compound	space group	functional	entropy at 298.15 K [J/(mol K)]
C2GeSi	P-4m2	PET-OMAD-S (machine-learned potential)	46.76